Computed values

r2SCAN+rVV10 gives monoclinic TiS3(001) grown on orthorhombic perovskite BaTiO3(010) a work of separation of 0.33 J/m², a shortest distance across of 2.83 Å and an interface dipole of -0.04 eV.